DFT results

crystal; theory; remark; theoretical E_b of the optical-gap exciton [eV]
cubic zinc selenide; the Wannier-Mott model (on r2SCAN's masses and permittivity); by the Wannier-Mott model; 0.03